Computed values

| compound | space group | functional | volume of the unit cell (Z = 4) [Å³] |
|---|---|---|---|
| K2Na(BF4)3 | P212121 | r²SCAN+rVV10 | 1074 |